DFT results

Within DFT-r2SCAN, the (100) surface of Al3Te5 in Pmma (remark: may be polar) is found to have a surface energy of 0.61 J/m2.
Within DFT-r2SCAN, the (210) face of orthorhombic ordered Cd0.5Zn0.5S in Pna2_1, no. 33 is found to have a surface energy of 0.46 J/m2.
The (10-14) face of hexagonal YMgSi in P6_3/mmc, no. 194 was studied in DFT-r2SCAN, where its surface energy equals 1.15 J/m2.
Within SevenNet-l3i5 (machine-learned potential), the (100) face of monoclinic IrNi3B2 in C2/m, no. 12 (slab thickness = 11.3 Å) is found to have a surface energy of 2.81 J/m2.